DFT results

Compound, Symmetry, Theory, Result
P₂Pt, Pnnm, r2SCAN, cell volume 96.36 Å³; number of formula units Z 2
CoGe₃La, I4mm, MS2, volume of the unit cell (Z = 2) 180.6 Å³; volume per atom 18.06 Å³